Laboratory data

| formula | cell volume V, experimental |
|---|---|
| Rb (bcc, Im-3m, 2 atoms per cell, 292 K) | 186.1 Å³, or 93.04 Å³ per atom |
| AuMn2 (MoSi2 type, I4/mmm, Z = 2, powder, sample with 67.4 at.% Mn) | 94.57 Å³, or 15.76 Å³ per atom |